langasite-type HfGa5La3O14 / r²SCAN / La 5d orbital occupancy per atom 1.1 / occupied La 5d band centre relative to the VBM -2.10 eV / La 4f orbital occupancy per atom 0.2 / occupied La 4f band centre relative to the VBM -1.29 eV / Ga 4s orbital occupancy per atom 0.5 / occupied Ga 4s band centre relative to the VBM -4.96 eV
Ba2Zn2Sb2O in P63/mmc / r2SCAN+rVV10 / distance between the nearest zinc and oxygen atoms 2.02 Å / distance between the nearest barium and oxygen atoms 2.64 Å / distance between the nearest zinc and antimony atoms 2.74 Å / distance between the nearest barium and antimony atoms 3.49 Å
Zn4CdTe4S in Imm2 / r2SCAN+rVV10 / average Cd vibrational frequency ω_av 97 cm-1 / average Zn vibrational frequency ω_av 141 cm-1 / average Te vibrational frequency ω_av 117 cm-1 / average S vibrational frequency ω_av 252 cm-1
InKP2S7 in C2, hole carriers / r2SCAN + spin-orbit coupling / 600 K Seebeck coefficient when doped to 1e+18 carriers per cubic centimeter 715 μV K⁻¹ / 600 K Seebeck coefficient when doped to 1e+19 carriers per cubic centimeter 516 μV K⁻¹ / 600 K Seebeck coefficient when doped to 1e+20 carriers per cubic centimeter 318 μV K⁻¹ / 600 K Seebeck coefficient when doped to 1e+21 carriers per cubic centimeter 125 μV K⁻¹
La3Si2 in P4/mbm / revPBE / magnetic moment per atom 0.00 μB/atom
Pb2CaO5 in P-1 / PBEsol / optical absorption threshold at 10 per micron 1.803 eV / reflectance at 589 nm 21.37 % / real refractive index (589 nm) 2.561 / k at 589 nm 0.589 / real refractive index (193 nm) 2.274 / k at 193 nm 0.796
Sn2SeS3 in Cm, n-type conduction / r2SCAN + spin-orbit coupling / 900 K Seebeck coefficient when doped to 1e+18 carriers per cubic centimeter -687 μV K⁻¹ / 900 K Seebeck coefficient when doped to 1e+19 carriers per cubic centimeter -492 μV K⁻¹ / 900 K Seebeck coefficient when doped to 1e+20 carriers per cubic centimeter -297 μV K⁻¹ / 900 K Seebeck coefficient when doped to 1e+21 carriers per cubic centimeter -121 μV K⁻¹
Pt2NbMg in P4/mmm / r²SCAN (remark: without LO-TO splitting) / ω_max(Γ) 302 cm-1
MgPbCs2I6 in Fm-3m / r2SCAN+rVV10 / E_above_hull 49 meV per atom / cohesive energy per atom 2.81 eV/atom / ρ 4.75 g/cc / ΔE_f with SOC -1.251 eV/atom
NiZnTe in R3m / r2SCAN+rVV10 / Te 5p orbital occupancy per atom 4.5 / Te 5p-band center vs. E_F (occupied states) -3.13 eV
CuCeBaTeS2 in Cmcm / r2SCAN+rVV10 / occupied S 3p band centre relative to the VBM -3.41 eV
V5W3O20 in P1 / r2SCAN+U / elastic stiffness constant C24 0.5 GPa / elastic stiffness constant C25 9.5 GPa / elastic stiffness constant C26 -0.6 GPa / elastic stiffness constant C34 -0.3 GPa / elastic stiffness constant C35 -3.5 GPa / elastic stiffness constant C36 -0.7 GPa